Formula & Space group & Theory & Result \\
\hline
pyrochlore O7Ti2Y2 & - & r2SCAN+U & unit cell volume (88 atoms) 1031 Å³ \\
AgCuWTe4 & I222 & r2SCAN & unit cell volume 436.4 Å³; number of formula units Z 2 \\
trigonal F6Li2Zr & - & SevenNet-0+D3(BJ) (machine-learned potential) & unit cell volume (9 atoms) 101.9 Å³; volume per atom 11.32 Å³ \\
ordered PbSe0.5Te0.5 & R-3m, No. 166 & PBEsol & unit cell volume (hexagonal axes, 12 atoms) 369.8 Å³ \\
O5VW & P-1, No. 2 & r2SCAN+U & unit cell volume (Z = 2) 180.3 Å³; volume per atom 12.88 Å³ \\
HgTe & P3221 & r2SCAN+D4 & unit cell volume (Z = 3) 188.8 Å³; volume per atom 31.47 Å³ \\
HfP2Ru2 & I4/mmm, No. 139 & r2SCAN & unit cell volume (10 atoms) 144.6 Å³; volume per atom 14.46 Å³ \\
Ge2SSeTe2 & Cm, No. 8 & r2SCAN+D3(BJ) & unit cell volume 386.8 Å³; number of formula units Z 2 \\
Ag8Ga2Sb & C2/m, No. 12 & r2SCAN & unit cell volume 392.3 Å³; number of formula units Z 2 \\
LiNiO4P & R-3, No. 148 & PBE & unit cell volume (hexagonal axes) 473.7 Å³; number of atoms in the cell 42 \\
Hf2Ti2MoN5 & R3m & LDA & unit cell volume (hexagonal axes, Z = 3) 302.5 Å³; volume per atom 10.08 Å³ \\
InAl3 & Cmmm & MACE-MPA-0 (machine-learned potential) & unit cell volume (8 atoms) 152.3 Å³; volume per atom 19.04 Å³ \\